| Formula | Space group | Functional | Result |
|---|---|---|---|
| BiPdBa | P213, No. 198 | DFT-r2SCAN | unit-cell volume (Z = 4) 387.2 Å³ |
| Al6NP2As3 | Cm, No. 8 | GFN1-xTB (tight binding) | unit-cell volume (24 atoms) 474.5 Å³ |
| AlIn2As3 | Imm2, No. 44 | DFT-PBEsol | unit-cell volume (Z = 2) 315.4 Å³ |
| Sn2Li4Se3STe2 | P1, No. 1 | MACE-MPA-0+D3(BJ) (machine-learned potential) | volume of the conventional unit cell 310.0 Å³; number of formula units Z 1; volume per atom 25.83 Å³ |
| Sr3PCl3 | Pm-3m, No. 221 | PET-OMAD-S (machine-learned potential) | unit cell volume (7 atoms) 211.1 Å³; volume per atom 30.16 Å³ |
| TiW | Cmmm | PET-OMat-S (machine-learned potential) | unit-cell volume 64.89 Å³; number of atoms in the cell 4 |
| HfRhSn | P-62c | DFT-r2SCAN | volume of the conventional unit cell (18 atoms) 335.7 Å³; volume per atom 18.65 Å³ |
| iron monosilicide (FeSi) | P63/mmc, No. 194 | DFT-PBEsol | unit cell volume (Z = 2) 59.65 Å³ |
| Hf4N3 | I4/mmm, No. 139 | SevenNet-l3i5 (machine-learned potential) | volume of the conventional unit cell 186.8 Å³; number of atoms in the cell 14 |
| NiAlS2 | Cmmm | DFT-r2SCAN | cell volume 297.8 Å³; number of atoms in the cell 16 |
| Zr2YGdSb2 | I4mm, No. 107 | r2SCAN+rVV10 | unit cell volume (Z = 2) 304.3 Å³ |
| YLa3O6 | P3m1, No. 156 | DFT-PBEsol | unit cell volume (Z = 1) 153.0 Å³; volume per atom 15.30 Å³ |
| BN | P-6m2 | r2SCAN+rVV10 | volume of the unit cell (Z = 2) 35.24 Å³; volume per atom 8.810 Å³ |
| TiClI3 | P63mc, No. 186 | PET-OMAD-S+D3(BJ) (machine-learned potential) | cell volume (10 atoms) 355.8 Å³; volume per atom 35.58 Å³ |
| TbNa3Cl6 | R3, No. 146 | DFT-r2SCAN | volume of the conventional unit cell (hexagonal axes) 784.8 Å³; number of formula units Z 3 |
| Th13N14 | R-3m, No. 166 | DFT-r2SCAN | unit cell volume (hexagonal axes) 1400 Å³; number of atoms in the cell 81 |